Calculated properties

Q: What does r2SCAN meta-GGA give for Ce2MgSi2 [P4/mbm]?
A: The ⟨V_Bader⟩(Ce) is 23.6 Å³, the ⟨V_Bader⟩(Mg) is 13.9 Å³ and the ⟨V_Bader⟩(Si) is 29.5 Å³.

Task: estimate the r2SCAN meta-GGA result for Sc4AgGaAl2 [R-3m].
Answer: ⟨V_Bader⟩(Sc) 12.4 Å³, ⟨V_Bader⟩(Ag) 26.2 Å³, ⟨V_Bader⟩(Ga) 26.9 Å³ and ⟨V_Bader⟩(Al) 26.4 Å³